Computed values

Au$_{3}$CaLu$_{2}$ in No. 123; r²SCAN; ρλ along the c-axis 17.63 10⁻¹⁶ Ω m²
Al$_{2}$NiRuTi$_{2}$ in No. 187; r²SCAN; ρλ along the c-axis 10.19 10⁻¹⁶ Ω m²
CaZnSi in I41md; r²SCAN; ρλ along the c-axis 77.76 10⁻¹⁶ Ω m²
AuTa in No. 123, SL with (m, n) = (3, 3); PBEsol; ρλ along the c-axis 22.70 10⁻¹⁶ Ω m²
Ti3C2N in P-3m1, on the lattice of Zr3C2N; PBEsol; ρλ along the c-axis 24.40 10⁻¹⁶ Ω m²
InPt$_{5}$ in No. 189; r²SCAN; ρλ along the c-axis 10.64 10⁻¹⁶ Ω m²